Simulation summary

PET-MAD scaled to r²SCAN, in a cluster expansion on structures that the potential relaxed and DFT didn't run on ZrCuSi [P4/nmm], pair: Cu Si finished: degree of antisite disorder at T = 1000 K from an ML-potential cluster expansion rescaled to DFT = 0.0 %, DFT-scaled ordering energy (ML potential cluster expansion) = 276 meV/atom